Calculated properties

BeO8SiTa2 in I-4m2, temperature: 300 by Boltzmann equation in r2SCAN → orientation-averaged phonon thermal conductivity at 300 K from r²SCAN Boltzmann transport calculations 14.20 W m-1 K-1, lowest directional κ_L at 300 K (r2SCAN, phonon BTE) 12.55 W m-1 K-1, r2SCAN Boltzmann-transport lattice thermal conductivity anisotropy (highest/lowest direction) at 300 K 1.20, mean ratio of phonon line width to phonon frequency at 300 K (DFT-BTE, r2SCAN) 1.37 %, Wigner coherence term as a fraction of the total lattice thermal conductivity at 300 K (r2SCAN, Boltzmann transport) 2.92 %